compound & symmetry & functional & cell volume V (Z = 4) [Å³] \\
\hline
Ni2SiP & Pbcm & r²SCAN & 197.9 \\